First-principles data

According to r2SCAN+rVV10 with HSE06 band edges, a vertical PtS₂/SnS heterostructure of monolayers (remark: this method failed a lab check: barrier for holes) has a hole barrier from the lower sheet into the upper of 1.42 eV.
At the r2SCAN+rVV10 with HSE06 band edges level, a vertical BiClTe/WSeTe heterostructure of monolayers (remark: this method failed a lab check: barrier for holes) shows a hole barrier from the lower sheet into the upper of 1.259 eV.
According to r2SCAN+rVV10 with HSE06 band edges, a vertical In2Se3-tet/ZnPS₃ heterostructure of monolayers (remark: this method failed a lab check: barrier for holes) has a hole barrier from the lower sheet into the upper of -1.274 eV.
According to r2SCAN+rVV10 with HSE06 band edges, a vertical SnSe/MgAl₂S₄ heterostructure of monolayers (remark: this method failed a lab check: barrier for holes) has a hole barrier from the lower sheet into the upper of -1.31 eV.
According to r2SCAN+rVV10 with HSE06 band edges, a vertical In2Se3-oct/TiNBr heterostructure of monolayers (remark: this method failed a lab check: barrier for holes) has a hole barrier from the lower sheet into the upper of -0.034 eV.
At the r2SCAN+rVV10 with HSE06 band edges level, a vertical WTe₂/BiITe heterostructure of monolayers (remark: unreliable, as it has next to no gap; this method failed a lab check: barrier for holes) shows a hole barrier from the lower sheet into the upper of -1.02 eV.
According to r2SCAN+rVV10 with HSE06 band edges, a vertical MgAl₂Se₄/HgI₂ heterostructure of monolayers (remark: this method failed a lab check: barrier for holes) has a hole barrier from the lower sheet into the upper of -1.090 eV.
According to r2SCAN+rVV10 with HSE06 band edges, MoSi2N4 on SnS (remark: this method failed a lab check: barrier for holes) has a hole barrier from the lower sheet into the upper of 0.981 eV.